{"formula": "CuO2Zn", "sg": "P3m1, trigonal", "xc": "MACE-MPA-0 (machine-learned potential)", "cell volume (4 atoms) [Å³]": 48.29}
{"formula": "As3Fe4GeTe4", "sg": "P1, triclinic", "xc": "DFT-r2SCAN", "cell volume V [Å³]": 216.7, "number of atoms in the cell": 12, "volume per atom [Å³]": 18.06}
{"formula": "MoS4Te", "sg": "P2/m, monoclinic", "xc": "rVV10", "remark": "doubtful: it relaxed to a cell whose proportions differ from the given one's by over 8%", "cell volume [Å³]": 135.9, "number of formula units Z": 1}
{"formula": "defect chalcopyrite cadmium thioaluminate", "xc": "LAK", "volume of the unit cell [Å³]": 326.9, "number of formula units Z": 2, "volume per atom [Å³]": 23.35}
{"formula": "HI6Ta", "sg": "P-1, triclinic", "xc": "r²SCAN+rVV10", "conventional cell volume (Z = 1) [Å³]": 281.1}
{"formula": "N4TaTi2Zr", "sg": "P4mm, tetragonal", "xc": "DFT-r2SCAN", "unit cell volume (8 atoms) [Å³]": 83.96}
{"formula": "Cl6CuNiTl2", "sg": "P4/mmm, tetragonal", "xc": "DFT-r2SCAN", "volume of the unit cell [Å³]": 453.4, "number of formula units Z": 2}
{"formula": "Ga3Ni2Y2", "sg": "C2/m, monoclinic", "xc": "DFT-r2SCAN", "volume of the conventional unit cell [Å³]": 244.7, "number of formula units Z": 2, "volume per atom [Å³]": 17.48}
{"formula": "K4SiO4 (potassium orthosilicate)", "sg": "P4_2/nmc, tetragonal", "xc": "DFT-r2SCAN", "unit cell volume [Å³]": 301.0, "number of formula units Z": 2}
{"formula": "La2O3", "sg": "R-3c", "xc": "r²SCAN+rVV10", "cell volume (hexagonal axes, Z = 6) [Å³]": 521.8}
{"formula": "F2NbO8TaZr2", "sg": "P2, monoclinic", "xc": "DFT-r2SCAN", "cell volume V [Å³]": 186.0, "number of atoms in the cell": 14}
{"formula": "Ge2Ti3Zr", "sg": "Fmm2, orthorhombic", "xc": "PET-OMAD-S (machine-learned potential)", "unit cell volume [Å³]": 402.0, "number of formula units Z": 4, "volume per atom [Å³]": 16.75}
{"formula": "Ge3SSeSnTe2", "sg": "P1, triclinic", "xc": "SG4", "cell volume [Å³]": 193.9, "number of atoms in the cell": 8, "volume per atom [Å³]": 24.24}
{"formula": "Ag5ZnAl6", "sg": "Cmmm", "xc": "DFT-r2SCAN", "unit cell volume [Å³]": 393.1, "number of formula units Z": 2}
{"formula": "SnGe5Si5C", "sg": "Cm", "xc": "PET-OMat-S (machine-learned potential)", "volume of the unit cell [Å³]": 505.6, "number of formula units Z": 2}
{"formula": "BiCSc4Si", "sg": "Cmcm, orthorhombic", "xc": "DFT-r2SCAN", "cell volume [Å³]": 568.1, "number of atoms in the cell": 28, "volume per atom [Å³]": 20.29}
{"formula": "Be15Co8Hf6", "sg": "Fm-3m, cubic", "xc": "DFT-PBE", "unit cell volume (Z = 4) [Å³]": 1305}
{"formula": "BeS4Zn3", "sg": "I-42m, tetragonal", "xc": "r²SCAN+rVV10", "volume of the conventional unit cell [Å³]": 287.3, "number of formula units Z": 2, "volume per atom [Å³]": 17.96}
{"formula": "Al2Ga3InN6", "sg": "P31m, trigonal", "xc": "DFT-PBEsol", "unit cell volume [Å³]": 139.6, "number of formula units Z": 1, "volume per atom [Å³]": 11.63}
{"formula": "MnPt14Sn", "sg": "P4/mmm, tetragonal", "xc": "DFT-PBEsol", "unit cell volume (Z = 1) [Å³]": 242.7, "volume per atom [Å³]": 15.17}
{"formula": "CaO8S2Sr", "sg": "R-3, rhombohedral", "xc": "SevenNet-0 (machine-learned potential)", "unit cell volume (hexagonal axes) [Å³]": 481.8, "number of atoms in the cell": 36}
{"formula": "Cs3As (cesium arsenide)", "sg": "Fm-3m, cubic", "xc": "PET-OMat-S (machine-learned potential)", "unit-cell volume [Å³]": 731.6, "number of formula units Z": 4}
{"formula": "In3Lu", "sg": "Pm-3m, cubic", "xc": "revPBE", "unit cell volume [Å³]": 100.9, "number of atoms in the cell": 4, "volume per atom [Å³]": 25.23}
{"formula": "Ta2O5 (tantalum pentoxide)", "sg": "Cmmm, orthorhombic", "xc": "PET-OMAD-S (machine-learned potential)", "unit cell volume (14 atoms) [Å³]": 192.9, "volume per atom [Å³]": 13.78}